DFT results

CaC2 in R-3m, (0001) surface; r²SCAN; surface energy σ: 0.42 J m-2
orthorhombic Fe₅Ga₃ in Cmmm, (0 1 0) face; r²SCAN; surface energy σ: 1.72 J m-2
perovskite PrGaO₃, (1 1 2) face; r²SCAN; surface energy σ: 1.29 J m-2
NbCoB2 in Pnma, (010) surface, 7.9 Å film; HISS (remark: doubtful: it includes the strain energy of another functional's geometry); surface energy σ: 3.71 J m-2
trigonal RbK₂Na₆Sb₃ in P3̄m1, (0001) face; r²SCAN; surface energy σ: 0.28 J m-2
NbRh4In3 in I4/mmm, (116) surface; r²SCAN; surface energy σ: 1.44 J m-2
orthorhombic Bi₂Fe₂Ga₂O₉ in Pbam, (0 1 0) face, top layer Bi, then 2 O and Ga; r²SCAN+U; surface energy σ: 0.78 J m-2
tetragonal Mn₃Al₅ in I4/mmm, (0 0 1) face; r²SCAN; surface energy σ: 1.58 J m-2
CsCl-type ScIr, (1 1 0) face, 9.0 Å thick layer; rVV10 (remark: doubtful: it includes the strain energy of another functional's geometry); surface energy σ: 1.96 J m-2
HfTi3Si4 in Pmc21, (010) surface, 10.1 Å film; r²SCAN; surface energy σ: 2.54 J m-2
β-ZnP₂ in P2₁/c, (1 0 0) face, top layer Zn, then P; r²SCAN; surface energy σ: 0.60 J m-2
orthorhombic Y₃Ge₅, (1 0 1) face; r²SCAN; surface energy σ: 0.86 J m-2